According to r²SCAN, ScPdSb (P63mc, hexagonal) has a reflectance at 450 nm of 51 %, a reflectance at 550 nm of 46 %, a reflectance at 633 nm of 45 % and a reflectance at 650 nm of 45 %.
According to r²SCAN, AgCu2TeS (P21/m, monoclinic) has a reflectance at 450 nm of 26 %, a reflectance at 550 nm of 23 %, a reflectance at 633 nm of 13 % and a reflectance at 650 nm of 11 %.
At the r²SCAN level, Sr2Pd4CuAs3 (P-4m2, tetragonal) shows a reflectance at 450 nm of 44 %, a reflectance at 550 nm of 48 %, a reflectance at 633 nm of 49 % and a reflectance at 650 nm of 48 %.
At the r2SCAN+rVV10 level, Sr2NiZn (R3m) shows a reflectance at 450 nm of 53 %, a reflectance at 550 nm of 60 %, a reflectance at 633 nm of 58 % and a reflectance at 650 nm of 59 %.
At the r²SCAN level, V5Cr4Pd (P4/mmm, tetragonal) shows a reflectance at 450 nm of 58 %, a reflectance at 550 nm of 54 %, a reflectance at 633 nm of 50 % and a reflectance at 650 nm of 50 %.
At the r²SCAN level, Ca2Ir2Ga (C2/c) shows a reflectance at 450 nm of 44 %, a reflectance at 550 nm of 44 %, a reflectance at 633 nm of 45 % and a reflectance at 650 nm of 45 %.
At the r²SCAN level, V2Co9Ga (P4/mmm) shows a reflectance at 450 nm of 62 %, a reflectance at 550 nm of 66 %, a reflectance at 633 nm of 69 % and a reflectance at 650 nm of 69 %.
According to r²SCAN, LaAuIn (P-62m, hexagonal) has a reflectance at 450 nm of 53 %, a reflectance at 550 nm of 59 %, a reflectance at 633 nm of 60 % and a reflectance at 650 nm of 59 %.